Calculated properties

compound; symmetry; system; theory; remark; result; experiment
Ba2TiSe4; -; (100)-cut slab, ~7 Å thick, indexed on the ordered crystal's axes, outermost Se replaced by S; HISS; -; theoretical band gap 0.8 eV; -
M-YTaO4; C2/c; interstitial Y; r2SCAN with HSE06 band edges; -; "unpaired electrons (charge +3) 0.00; unpaired electrons (charge +2) 1; unpaired electrons (charge +1) 0.00; unpaired electrons (charge 0) 1; unpaired electrons (charge -2) 1"; -
In3Se; Imm2; -; r2SCAN+rVV10; -; "absorption of a small sphere in water (400 to 700 nm) 13 μm²/μm³; absorption of a small sphere in water (700 to 1350 nm) 5.6 μm²/μm³"; -
monoclinic Sr2PdIn3; Cm; -; r2SCAN; -; states at the Fermi level 0.31 per eV per atom; -
LaSeF(0001) [P63/mmc]/InP(111)A [F-43m] interface, fit 3; -; -; r2SCAN+rVV10; -; "work of separation 1.11 J/m²; shortest distance across 2.54 Å; interface dipole 1.20 eV"; -
Ba2Ni5Ge4; C2/m; (100) surface, ending in Ba over Ni; r2SCAN; -; surface energy 1.1 J/m2; -
monoclinic CdHg2ZnS4; Cm; -1% strain applied along the [100] axis; HSE06; -; lowest optical phonon at the zone centre (negative if imaginary) 26.36 cm⁻¹; -
CN6O; Pnma; +1.5% biaxial strain in the (001) plane; LDA; doubtful: the differences between the cells may be largely numerical noise or rounding; mean electron effective mass 3.25 m_e; -
monoclinic Mg2ZnAl; Cm; -; r2SCAN; -; "quadrupole coupling size (Al) 2.36 MHz; highest NQR line (Al) 0.694 MHz"; -
tetragonal Zr3Pt4Sb4; I-42m; T = 600 K; r2SCAN; -; "median free path (heat carriers) 48 nm; median speed (heat carriers) 2.1 km/s; median lifetime (heat carriers) 16 ps"; -
SrS(100) [Fm-3m] deposited on ScPO4(110) [I41/amd]; -; -; r2SCAN+rVV10 with HSE06 band edges; -; "valence offset (film less substrate) 3.57 eV; conduction offset (film less substrate) 0.273 eV"; -
Zr2Ru5SiB2; P4/mbm; -; r2SCAN; -; formation energy -0.8 eV/atom; -
rhombohedral Sn2Ge2Sb5; R-3m; -; r2SCAN+rVV10; -; theoretical band gap 0.0 eV; -
triclinic Ba4YFe3O12; P-1; -; r2SCAN+U; -; "elastic constant (C44) 43.2 GPa; elastic constant (C55) 5.2 GPa; elastic constant (C66) 58.6 GPa; elastic constant (C14) 14.3 GPa; elastic constant (C15) -2.1 GPa; elastic constant (C16) 0.3 GPa"; -
orthorhombic La2ZnIn3; Pmm2; -; r2SCAN; -; "permittivity at 633 nm (ε1) -3.2; permittivity at 633 nm (ε2) 18"; -
orthorhombic Co5Ni; Amm2; -; r2SCAN + spin-orbit coupling; -; "orbital moments (spins along a, Ni) 0.043 μB; orbital moments (spins along c, Ni) 0.037 μB"; -
hexagonal LaMgPt; P-62m; -; r2SCAN; -; "reflectance (450 nm) 41 %; reflectance (550 nm) 60 %; reflectance (633 nm) 62 %; reflectance (650 nm) 62 %"; -
La12Ni6Ga; Im-3; -; r2SCAN; -; volume 28 Å³/atom; -
Au(100) [Fm-3m] on top of SnO2(110) [P42/mnm]; -; -; r2SCAN+rVV10 with HSE06 band edges; this method failed a lab check: a barrier's change between two metals on one substrate; "electron barrier -0.0490 eV; hole barrier 2.90 eV"; Au on SnO2: Schottky barrier for electrons = 0.98 eV (298 K, photoresponse)
orthorhombic Cd3MnTe4(122) slab; Pmm2; -; r2SCAN+rVV10; -; surface energy 0.4 J/m2; -
rhombohedral MgCdZn3O5; R3m; -; r2SCAN+D3(BJ); -; theoretical smallest direct gap 0.971 eV; -
orthorhombic Sc5TiAl6; Immm; -; r2SCAN; -; "states at the Fermi level per eV per atom of its element (Sc 3d) 0.60; states at the Fermi level per eV per atom of its element (Ti 3d) 1.02; states at the Fermi level per eV per atom of its element (Al 3p) 0.098"; -
orthorhombic In3PS3; Pmn21; -; a fit to the RPA's screening (on r2SCAN's bands); -; inverse range of the screening 1.20 Å⁻¹; -
NpI2F; R3m; -; r2SCAN+rVV10 shifted to the HSE06 gap; -; "refractive index at 589 nm (across c) 2.17; refractive index at 589 nm (along c) 2.21"; -
tetragonal SrPa4O10; I4/mmm; -; HSE06; -; theoretical gap of one spin 4.04 eV; -
BiI3(0001) [R-3]/Sb2Te3(0001) [R-3m] interface; -; -; r2SCAN+rVV10; -; "work of separation 0.250 J/m²; shortest distance across 4.07 Å; interface dipole -0.0319 eV"; -
HfTaMoIr; F-43m; -; r2SCAN; -; "unscreened plasma energy of free electrons 3.14 eV; lowest plasmon 15.10 eV; sunlight absorbed by an opaque piece 43 %; daylight through a 10 nm film 16 %; mean interband ε2 from 800 to 2500 nm 31"; -
tetragonal CsNa2BN2; I4/mmm; -; HSE06; -; theoretical band gap 3.6 eV; -
tetragonal Na2ZnGe2Se6; I4/mcm; geometry optimized at the r²SCAN+rVV10 level; r2SCANh; -; theoretical least direct gap 2.36 eV; -
Zr6GaSb2; P-62m; -; r2SCAN; -; "permittivity at 633 nm (ε1) -4.4; permittivity at 633 nm (ε2) 23"; -
orthorhombic HfPd6Cu5; Cmmm; -; r2SCAN; -; "unscreened plasma energy of free electrons 4.71 eV; least unscreened plasma energy over polarisations 4.18 eV; plasmonic quality −ε1/ε2 at 633 nm 0.06; sunlight absorbed by an opaque piece 39 %; daylight through a 10 nm film 19 %; width of hyperbolic range 0.00 eV"; -
tetragonal ScRu2Ge2; I4/mmm; -; LDA; doubtful: it includes the strain energy of another functional's geometry; formation energy -0.5 eV/atom; -